Calculated properties

Calculations on Mg$_4$ZnO$_5$ in C2/m with MACE-MPA-0 (machine-learned potential) yield a unit cell volume of 194.8 Å³ and a number of formula units Z of 2.